r2SCAN+rVV10 predicts that the CuGaO2(01-12)/AgI(100) interface, coincidence cell 2 has a work of separation W_sep of 0.361 J m⁻², a shortest nearest-neighbor distance across the interface of 2.57 Å and an interfacial dipole energy of -0.519 eV.